DFT results

Calculations on MnPt5 (Cmmm) (-1% biaxial strain in the (010) plane) with SCAN+rVV10 yield a net magnetic moment μ of 0.86 Bohr magnetons per atom.
With r²SCAN+U+rVV10, we obtain for K2AgVCl6 (C2/m) a net magnetic moment μ of 0.00 Bohr magnetons per atom.